DFT results

According to rSCAN, BeHgCdS3 (Imm2) (remark: doubtful: it includes the strain energy of another functional's geometry) has a formation enthalpy of -0.7 eV per atom.
According to r2SCAN+rVV10, BiClF2 (P2_1/m) has a formation enthalpy of -2.2 eV per atom.
According to rVV10, V2Sn3Se10 (C2/m) has a formation enthalpy of -0.4 eV per atom.
According to r²SCAN, Ta2NbCo9 (R-3m) has a formation enthalpy of -0.1 eV per atom.
According to GGA-PBEsol, In3Ga2P2Sb3 (C2) has a formation enthalpy of -0.1 eV per atom.
At the r2SCAN+rVV10 level, a chemically disordered alloy of Ge(Se0.375S0.625)2 (Fdd2) shows a formation enthalpy of -0.4 eV per atom.
According to r2SCAN+rVV10, CuNi5Zn2 (I4/mmm) (remark: doubtful: it includes the strain energy of another functional's geometry) has a formation enthalpy of -0.1 eV per atom.
At the r2SCAN+rVV10 level, Ag4Ge2Te5 (R-3m) shows a formation enthalpy of 0.0 eV per atom.
At the r²SCAN level, ZrCu2Zn (Fm-3m) shows a formation enthalpy of -0.2 eV per atom.
At the r2SCAN+rVV10 level, CrTaSe4 (P2/m) shows a formation enthalpy of -0.8 eV per atom.
According to r²SCAN, Ti4CSe5 (C2/m) has a formation enthalpy of -1.2 eV per atom.
At the r²SCAN level, Hf3CAs (Cmcm) shows a formation enthalpy of -1.0 eV per atom.
At the HSE level, Cd3Be2Se4Te (Imm2) shows a formation enthalpy of -0.7 eV per atom.
According to r2SCAN+rVV10, Sr6PN2Cl3 (C2/m) has a formation enthalpy of -1.8 eV per atom.
At the GGA-PBEsol level, CrPtNi6 (P4/mmm) shows a formation enthalpy of 0.0 eV per atom.
According to r²SCAN, Ba4Au3Ge5 (P-6m2) has a formation enthalpy of -0.7 eV per atom.
At the PBEsol+D3(BJ) level, Mg7CdSi4 (P-43m) (remark: doubtful: it includes the strain energy of another functional's geometry) shows a formation enthalpy of -0.1 eV per atom.
At the r²SCAN level, TaVNiIr (Pmmm) shows a formation enthalpy of -0.4 eV per atom.
At the r2SCAN0 level, YAuGe (P6_3mc) shows a formation enthalpy of -1.0 eV per atom.
At the GGA-PBEsol level, ZrPtPb (F-43m) shows a formation enthalpy of -0.8 eV per atom.
According to r²SCAN, Co8PdGe8Te7 (P1) has a formation enthalpy of 0.0 eV per atom.
At the PET-OMat-S (machine-learned potential) level, Ta2Pb (I4/mmm) shows a formation enthalpy of 0.4 eV per atom.
At the vdW-DF3-opt2 level, chalcopyrite CdSnP2 shows a formation enthalpy of -0.1 eV per atom. In experiments on CdSnP2 (I-42d), the formation enthalpy is -89.8 kJ/mol, or -0.233 eV/atom.
At the r²SCAN level, Na3As-type Na3P shows a formation enthalpy of -0.5 eV per atom. In the lab, Na3P (P63/mmc) shows a formation enthalpy of -32 kcal/mol (Na3As type).
At the r²SCAN level, CuSi (Immm) shows a formation enthalpy of 0.1 eV per atom.
According to r²SCAN, K3Na4Hg4 (Immm) has a formation enthalpy of -0.2 eV per atom.
According to r2SCAN+rVV10, AgGaNb2S5 (P3m1) has a formation enthalpy of -1.0 eV per atom.
At the MACE-MPA-0 (machine-learned potential) level, CoPt2Cu2 (R3m) shows a formation enthalpy of -0.1 eV per atom.
According to r2SCAN+rVV10, La2Pd2Se (R-3m) has a formation enthalpy of -1.3 eV per atom.
At the r2SCAN+rVV10 level, C20H8F6O6 (P-1) shows a formation enthalpy of -0.4 eV per atom.
At the r²SCAN level, LaAu2ZnGa (I-4m2) shows a formation enthalpy of -0.7 eV per atom.
At the r²SCAN level, Ni2PdBi4 (C2/m) shows a formation enthalpy of -0.1 eV per atom.